Simulation summary

KNaLa₄Ge₂Te₃ in P3m1, trigonal by DFT-PBEsol => volume of the unit cell (Z = 1) 360.0 Å³